DFT results

| formula | space group | theory | result |
|---|---|---|---|
| K2BC3N3 | P-62m | r²SCAN | volume of the conventional unit cell 161.1 Å³; number of atoms in the cell 9 |
| MgFeIr4Ga2 | P4/mmm | r²SCAN | unit cell volume (Z = 1) 110.6 Å³ |
| Y2GaS | Cmcm | r²SCAN | volume of the conventional unit cell (16 atoms) 359.7 Å³ |
| SrPdSi3 | I4mm | r²SCAN | volume of the conventional unit cell (Z = 2) 186.0 Å³ |
| Nd3Ni2Ge2 | Pbcm | r²SCAN | unit cell volume 589.4 Å³; number of formula units Z 4 |
| SiGe | Cm | SevenNet-0 (machine-learned potential) | cell volume 437.9 Å³; number of formula units Z 10 |
| TaSn | Pnma | r²SCAN | volume of the unit cell (Z = 4) 171.0 Å³; volume per atom 21.38 Å³ |
| CsCl-type BeCo | - | GGA-PBEsol | unit-cell volume (Z = 1) 17.11 Å³ |